Simulation summary

When CaCl2-type CaBr2 [Pnnm] is calculated with r²SCAN+rVV10, the b-axis hole effective mass is 2.0 mₑ, the hole effective mass along [100] is 2.2 mₑ and the hole effective mass along the c axis is 2.9 mₑ. We ran PBEsol on Mg₂ScSn [#123] (+1.2% biaxial strain parallel to (001)) and found that its lowest zone-centre optic mode frequency (negative when imaginary) is 142.4 cm-1.